Simulation summary

r²SCAN+rVV10 run on tetragonal In3AlSb4(001) (I-42m, No. 121), outermost layer a half-occupied layer of In, subsurface 2 Sb finished: surface energy per unit area = 0.72 J/m2